Computed values

1L-MoSi2N4/Pt(100) | r²SCAN+rVV10 with HSE06 band edges (remark: this method failed a lab check: a barrier's change between two contacts, against spectra) | n-type Schottky barrier: 1.269 eV | p-type Schottky barrier: 1.108 eV
GaN channel with an amorphous Zr0.1Hf0.9O2 dielectric | r²SCAN with hybrid band edges (remark: a learned potential made the glass; this method failed a lab check: barrier for electrons) | electron barrier height: 1.902 eV